Calculated properties

| crystal | symmetry | theory | result |
|---|---|---|---|
| tetragonal trinickel silicide (Ni₃Si) | No. 139 | AM05 | unit cell volume (Z = 2) 82.84 Å³ |
| tetragonal La₅Cd₂Sn | No. 140 | r²SCAN | unit cell volume 1037 Å³; number of atoms in the cell 32 |
| orthorhombic tungsten ditelluride (WTe₂) | No. 62 | r2SCAN+rVV10 | unit cell volume 316.3 Å³; number of formula units Z 4; volume per atom 26.36 Å³ |
| rhombohedral Zr₃N₂ | No. 166 | GGA-PBE | unit cell volume (hexagonal axes, Z = 3) 219.4 Å³ |
| AgAlTe2 | I-42d | PET-MAD-S 1.6 (machine-learned potential) | cell volume (16 atoms) 491.1 Å³; volume per atom 30.70 Å³ |
| Y2In2Se5S | Cm | r2SCAN+D3(BJ)-ATM | volume of the conventional unit cell 565.6 Å³; number of formula units Z 2 |
| cubic ScVWO₇ | No. 198 | r2SCAN+rVV10 | cell volume (Z = 4) 714.4 Å³ |
| trigonal As₂PTe₃ | No. 164 | r2SCAN+rVV10 | unit cell volume 307.5 Å³; number of formula units Z 2 |
| trigonal BaZnOTe | No. 156 | r²SCAN | unit cell volume (4 atoms) 102.8 Å³; volume per atom 25.69 Å³ |
| hexagonal LiIBr₂ | No. 194 | vdW-DF3-opt1 | volume of the conventional unit cell (Z = 2) 238.9 Å³ |
| tetragonal Mn₄CoP | No. 124 | GGA-PBE | unit-cell volume 130.2 Å³; number of formula units Z 2; volume per atom 10.85 Å³ |
| cubic Ru₃Sn₇ | No. 229 | optB88-vdW | unit cell volume (Z = 4) 852.0 Å³ |
| monoclinic Ga₆SnO₁₀F₂ | No. 12 | rev-vdW-DF2 | cell volume V 878.6 Å³; number of formula units Z 4; volume per atom 11.56 Å³ |
| trigonal MgHg₃S₄ | No. 156 | r²SCAN | unit-cell volume 201.6 Å³; number of formula units Z 1 |
| cubic K₂NaGaH₆ | No. 225 | r²SCAN | conventional cell volume 522.0 Å³; number of atoms in the cell 40 |
| tetragonal ScPt₃B | No. 99 | r²SCAN | volume of the conventional unit cell (Z = 1) 75.05 Å³; volume per atom 15.01 Å³ |
| tetragonal Cd₅OS₄ | No. 119 | r²SCAN | volume of the conventional unit cell 463.0 Å³; number of atoms in the cell 20 |
| monoclinic Co₂Ni₄B | No. 13 | r²SCAN | cell volume 278.0 Å³; number of atoms in the cell 28 |
| KTP-type rubidium titanyl phosphate | - | vdW-DF-cx | cell volume (Z = 8) 892.8 Å³; volume per atom 13.95 Å³ |
| trigonal Nb₄Mo₃Ru₂ | No. 164 | PET-OMat-S (machine-learned potential) | volume of the conventional unit cell 147.9 Å³; number of atoms in the cell 9 |
| orthorhombic Ta₆V₂Au | No. 71 | PET-OMAD-S (machine-learned potential) | unit cell volume 299.2 Å³; number of atoms in the cell 18 |
| LaY4In5 | P4/mmm | GGA-PBEsol | unit-cell volume (Z = 1) 262.0 Å³ |
| orthorhombic RbHg₂InTe₄ | No. 23 | HSE | unit cell volume (Z = 2) 651.1 Å³ |
| cubic NbW | No. 221 | GGA-PBEsol | cell volume V 32.94 Å³; number of formula units Z 1 |
| orthorhombic La₂ThTe₃ | No. 71 | r²SCAN | cell volume V (Z = 2) 398.4 Å³; volume per atom 33.20 Å³ |
| Pb2ScTaO6 | Pmm2 | PET-OMat-S (machine-learned potential) | unit-cell volume 141.9 Å³; number of atoms in the cell 10; volume per atom 14.19 Å³ |
| B2 GaRu | No. 221 | GGA-PBEsol | unit cell volume 26.72 Å³; number of formula units Z 1 |
| tetragonal Ba₂ZrTiO₆ | No. 123 | PET-MAD-S 1.6 (machine-learned potential) | conventional cell volume 137.7 Å³; number of formula units Z 1; volume per atom 13.77 Å³ |
| tetragonal NbIr₂Cu | No. 123 | PET-OMat-S (machine-learned potential) | unit cell volume 58.93 Å³; number of atoms in the cell 4; volume per atom 14.73 Å³ |
| ThSi | Pnma | vdW-DF2 | conventional cell volume 213.0 Å³; number of formula units Z 4 |
| tetragonal Y₂ZnGe | No. 119 | BEEF-vdW | unit-cell volume (16 atoms) 378.2 Å³; volume per atom 23.64 Å³ |
| orthorhombic Pb₂Zr₂Se₃Te₃ | No. 38 | PET-OMat-S (machine-learned potential) | unit cell volume 718.1 Å³; number of formula units Z 2; volume per atom 35.90 Å³ |